Computed values

Within r2SCAN, TiFe4Au (F-43m) is found to have an energy above the ground-state hull of 69 meV per atom, a cohesive energy of the solid of 4.57 eV/atom, a D(E<sub>F</sub>) of 0.47 per eV per atom, an unrenormalised electronic heat capacity coefficient of 6.66 mJ/(mol K²), a density of 9.64 g/cc and a formation energy with SOC of -0.120 eV/atom.
Within r2SCAN, ZrNi<sub>4</sub>P<sub>2</sub> (No. 136) is found to have a heat capacity at 50 K and constant volume of 25.9 J/(mol K), a heat capacity at 100 K and constant volume of 82.6 J/(mol K), a heat capacity at 200 K and constant volume of 137.2 J/(mol K), a heat capacity at 298 K and constant volume of 155.4 J/(mol K), a heat capacity at 600 K and constant volume of 169.4 J/(mol K) and a heat capacity at 1000 K and constant volume of 172.9 J/(mol K).